Cu3AgAl4O8 (R-3m)
functional: BLYP+D3(BJ)
volume of the unit cell (hexagonal axes): 496.4 Å³
number of atoms in the cell: 48